Calculated properties

r²SCAN+rVV10 run on triclinic C10H8Cl4CuN2 (space group P-1) finished: energy above hull = 295 meV/atom, cohesive energy = 4.73 eV/atom, density = 1.93 g/cm³
DFT (r2SCAN) run on trigonal F6 Li1 Tl1 Zr1 (space group P-31c) finished: energy above hull = 44 meV/atom, cohesive energy = 5.01 eV/atom, density = 4.51 g/cm³, formation energy with spin-orbit coupling = -3.360 eV/atom